DFT results

Calculations on Pd5PbSn (space group R3m) with DFT (PBE) yield a cell volume V (hexagonal axes) of 387.0 Å³ and a number of atoms in the cell of 21.
Calculations on alpha-NaFeO2 (space group R-3m) with DFT (PBEsol) (remark: not the ground state; doubtful: the run may have ended in a false, metastable or unconverged electronic or spin state) yield a unit cell volume (hexagonal axes, Z = 3) of 126.0 Å³ and a volume per atom of 10.50 Å³.
Calculations on Ge (space group P43212) with GAM yield a volume of the unit cell (12 atoms) of 277.5 Å³.
With SevenNet-l3i5 (machine-learned potential), we obtain for Pd5AuAs (space group P4/mmm) a unit cell volume of 115.9 Å³ and a number of atoms in the cell of 7.
Calculations on Al₄BSb₃As₂ (space group Cm) with DFT (PBEsol) yield a volume of the conventional unit cell (Z = 2) of 485.1 Å³.
With PET-OMAD-S (machine-learned potential), we obtain for pyrochlore Ta₂Ca₂O₇ a unit cell volume of 1129 Å³ and a number of atoms in the cell of 88.
With DFT (PBEsol), we obtain for Bi₆Sn₃Ce₂La (space group C2/m) a unit cell volume (Z = 2) of 671.9 Å³.
With r2SCAN+rVV10, we obtain for ZnAg₂SiO₄ (space group Pc) a volume of the unit cell (16 atoms) of 204.6 Å³ and a volume per atom of 12.79 Å³.
With PET-OMat-S (machine-learned potential), we obtain for Mn₂KRbCl₆ (space group Cmmm) a volume of the conventional unit cell (20 atoms) of 518.8 Å³ and a volume per atom of 25.94 Å³.
With r2SCAN+SOC, we obtain for RuYNaH₆ (space group F4̄3m) a volume of the conventional unit cell (Z = 4) of 342.1 Å³ and a volume per atom of 9.503 Å³.
With rev-vdW-DF2, we obtain for IrCuK₂H₆ (space group P3̄m1) a cell volume of 137.4 Å³, a number of formula units Z of 1 and a volume per atom of 13.74 Å³.
Calculations on U₂SiSb (space group C2/m) with r2SCAN meta-GGA yield a unit cell volume (Z = 4) of 426.2 Å³.
With HSE12, we obtain for CuAu-I-type PtMn a unit cell volume (Z = 1) of 30.69 Å³.
Calculations on ReO₂ (space group Pbcn) with DFT (PBEsol) yield a conventional cell volume of 123.5 Å³ and a number of formula units Z of 4.
With DFT (PBEsol), we obtain for Co6Mn (space group P-3m1) a volume of the unit cell (Z = 2) of 142.8 Å³.
Calculations on KGaSnO4 (space group Pmmn) with r2SCAN meta-GGA yield a volume of the conventional unit cell of 413.8 Å³, a number of formula units Z of 4 and a volume per atom of 14.78 Å³.
Calculations on Ga₃InN₃As (space group Cm) with MACE-MPA-0 (machine-learned potential) yield a volume of the conventional unit cell of 247.7 Å³ and a number of formula units Z of 2.
Calculations on SiPd (space group I4̄m2) with DFT (PBEsol) yield a volume of the unit cell of 60.75 Å³ and a number of atoms in the cell of 4.
With SevenNet-l3i5 (machine-learned potential), we obtain for CuDySb₂ (space group P4/nmm) a cell volume V of 183.0 Å³ and a number of atoms in the cell of 8.
Calculations on NiPt₂Fe (space group P6̄m2) with SevenNet-l3i5 (machine-learned potential) yield a cell volume (Z = 1) of 54.28 Å³ and a volume per atom of 13.57 Å³.
With DFT (PBEsol), we obtain for WCu (space group R-3m) a conventional cell volume (hexagonal axes) of 83.25 Å³, a number of formula units Z of 3 and a volume per atom of 13.87 Å³.
With PET-OMAD-S+D3(BJ) (machine-learned potential), we obtain for In₃SbPAs (space group P3m1) a unit cell volume (6 atoms) of 169.8 Å³.
Calculations on PdSrO₂ (space group Cmme) with r2SCAN meta-GGA yield a unit cell volume of 226.4 Å³ and a number of atoms in the cell of 16.
With r2SCAN+U+rVV10, we obtain for Ti₅Pb₅O₁₄ (space group P1) a cell volume (24 atoms) of 314.4 Å³.
With r2SCAN meta-GGA, we obtain for Zn₂Cu₂Pd (space group Immm) a unit cell volume (Z = 2) of 130.1 Å³.
With r2SCAN meta-GGA, we obtain for CdCeF₆ (space group P2₁/m) a volume of the unit cell of 204.0 Å³ and a number of formula units Z of 2.
Calculations on Ba₃SiS₄O (space group R3m) with DFT (PBEsol) yield a conventional cell volume (hexagonal axes) of 729.8 Å³ and a number of atoms in the cell of 27.
With DFT (PBEsol), we obtain for FeAgO₂ (space group I4̄2d) a unit cell volume (Z = 4) of 211.6 Å³.
With MACE-MPA-0 (machine-learned potential), we obtain for LaAlTa2O8 (space group Cmmm) a volume of the unit cell (24 atoms) of 306.7 Å³.
With r2SCAN meta-GGA, we obtain for NaH2N (space group Cm) a cell volume (8 atoms) of 75.77 Å³.
With WC, we obtain for ordered In₀.₂₅Al₀.₇₅P (space group R3m) a unit-cell volume (hexagonal axes) of 525.7 Å³ and a number of atoms in the cell of 24.
With r2SCAN meta-GGA, we obtain for Ga₂PdPtZr₂ (space group Amm2) a cell volume (12 atoms) of 205.1 Å³ and a volume per atom of 17.09 Å³.